Computed values

formula	space group	case	method	remark	result	expt.
AgPtRhO<sub>4</sub>	Imma	-	HSE06	-	ω<sub>max</sub>(Γ) in HSE06 without LO-TO splitting 650 cm-1; integrated molar absorption coefficient of the strongest IR line at the HSE06 level 1242 km/mol per formula unit; volume-normalized sum of all IR mode intensities calculated with HSE06 39.35 km/mol per Å³; strongest IR line intensity normalized to the sum of all IR intensities, calculated with HSE06 36 %; strongest IR-active phonon frequency from the HSE06 hybrid functional 552 cm-1	-
SrLa<sub>2</sub>RuO<sub>6</sub>	R-3	-	HSE06	-	calculated widest DOS gap near the Fermi level E<sub>F</sub> 2.140 eV; calculated energy of the lowest unoccupied state relative to the highest occupied state 2.140 eV; maximum spin magnetic moment on a single atom 1.397 μB	-
Al5As3Se3	Pmm2	at 0.5 GPa	HSE06	-	calculated bandgap energy 2.09 eV	-
ordered Mg<sub>0.75</sub>Zn<sub>0.25</sub>O	P-43m	-	r2SCAN	-	electron Fröhlich parameter α<sub>e</sub> 1.20; binding energy of the electron polaron 100 meV; electron-polaron mass m<sub>pol</sub> 0.41 m₀; hole polaron coupling constant (Froehlich alpha) 4.12; stabilisation energy of the hole polaron 359 meV; hole-polaron mass m<sub>pol</sub> 12 m₀	-
Hg<sub>2</sub>SeBrCl	C2/m	-	r2SCAN+rVV10	-	energy offset between the first and second valence bands 0.09 eV	-
La<sub>2</sub>Rh<sub>3</sub>Al<sub>9</sub>	Cmcm	-	r2SCAN	-	interband ε<sub>2</sub> at 0.5 eV 40; interband ε<sub>2</sub> at 0.75 eV 21; interband ε<sub>2</sub> at 1 eV 10; interband ε<sub>2</sub> at 1.25 eV 13; interband ε<sub>2</sub> at 1.5 eV 19; interband ε<sub>2</sub> at 2 eV 25	-
BaNi<sub>3</sub>Al<sub>2</sub>	P6/mmm	-	r2SCAN	-	reflectance at 450 nm 39 %; reflectance at 550 nm 49 %; reflectance at 633 nm 63 %; reflectance at 650 nm 65 %	-
Au<sub>2</sub>SnBi<sub>2</sub>	P2<sub>1</sub>/m	-	TM	doubtful: it includes the strain energy of another functional's geometry	E<sub>form</sub> 0.00 eV atom⁻¹	-
wurtzite BeSe	P63mc	-	r2SCAN	-	ρ 4.24 g cm⁻³; energy of cohesion 4.09 eV atom⁻¹	BeSe (F-43m): cohesive energy = 725 kJ/mol (heats of formation); BeSe (sphalerite, F-43m): density = 4.315 g/cm³
cubic diamond (C)	-	Cu in an interstitial position, in the growth that favours it most	r2SCAN with HSE06 band edges	-	formation energy for E<sub>F</sub> in the middle of the band gap 17.19 eV	-
ScCo<sub>2</sub>Zr	Fm-3m	-	HSE06	without LO-TO splitting	highest optical phonon frequency at Γ 252 cm-1	-
La2Pt4InSb3	P-4m2	-	r2SCAN	-	magnitude of the In quadrupole coupling constant 174 MHz; highest In NQR frequency 29.1 MHz	-